DFT results

1. Sc₅Zr₁₁HgB₃₀Bi [No. 156]: DFT (r2SCAN) unit cell volume (Z = 1) 532.3 Å³
2. TiP₃N₆ [No. 15]: r2SCAN+rVV10 unit cell volume (80 atoms) 846.4 Å³
3. PbNa₃Cs₃Br₈ [No. 166]: r2SCAN+rVV10 unit cell volume (hexagonal axes) 1644 Å³, number of atoms in the cell 45
4. Sr2GaTaO6 [Fm-3m]: AM05 unit cell volume (40 atoms) 492.2 Å³